Crystal, Space group, Theory, E_hull [meV atom⁻¹], Atomization energy per atom [eV per atom], Density of states at the Fermi level [per eV per atom], Unenhanced Sommerfeld coefficient γ [mJ/(mol K²)], Density [g/cm3], ΔEf with SOC [eV per atom]
CuAgGa2Po2Se2, C2, r2SCAN+rVV10, 78, 3.23, 0.002, 0.040, 6.83, -0.228